{"compound": "hexagonal Zn3S2Te", "space_group": "No. 186", "method": "hybrid DFT (HSE06)", "calculated smallest direct gap [eV]": 1.246}
{"compound": "CdCN2", "space_group": "I-42d", "system": "-0.75% biaxial strain in the (100) plane", "method": "hybrid DFT (HSE06)", "calculated smallest direct gap [eV]": 4.151, "energy relative to the unstrained cell [meV/atom]": 0.398, "mean in-plane stress, positive in tension [GPa]": -0.502}
{"compound": "monoclinic Ti2PtS4Se2", "space_group": "No. 12", "system": "on the lattice of Sn2PtS4Se2", "method": "DFT (r2SCAN)", "calculated smallest direct gap [eV]": 0.422}
{"compound": "Ti3N4", "space_group": "R-3m", "system": "on the lattice of Hf3N4", "method": "TASK", "calculated smallest direct gap [eV]": 0.576}
{"compound": "rhombohedral In2Ga2Al3N7", "space_group": "No. 160", "method": "PBE0-1/3+SOC", "calculated smallest direct gap [eV]": 3.034}
{"compound": "monoclinic GaAlBAs3", "space_group": "No. 8", "system": "(010) surface plane, 9.4 Å film", "method": "sX-LDA", "calculated smallest direct gap [eV]": 1.407}
{"compound": "orthorhombic Ga2AlSb3", "space_group": "No. 20", "method": "GW (G0W0 from r²SCAN)", "calculated smallest direct gap [eV]": 1.311}
{"compound": "scheelite-type YVO4", "system": "(101) surface plane, 9.1 Å film", "method": "hybrid DFT (HSE06)", "calculated smallest direct gap [eV]": 4.836, "experimental value": "bulk YVO4 (I41/amd): band gap 3.7 eV (phosphor host, Eu activated)"}
{"compound": "K2AsBr5", "space_group": "C2", "system": "on the lattice of K2SbBr5", "method": "hybrid DFT (HSE06)", "calculated smallest direct gap [eV]": 3.041}
{"compound": "Zn2SSe", "space_group": "Cm", "method": "GW (G0W0 from PBE)", "calculated smallest direct gap [eV]": 2.826}
{"compound": "orthorhombic Mg2Zn3S2Se3", "space_group": "No. 44", "system": "+1% biaxial strain in the (010) plane", "method": "DD-r²SCANH+SOC", "calculated smallest direct gap [eV]": 3.463}
{"compound": "triclinic SbPO2F6", "space_group": "No. 2", "method": "r²SCAN+D3(BJ)", "calculated smallest direct gap [eV]": 5.657}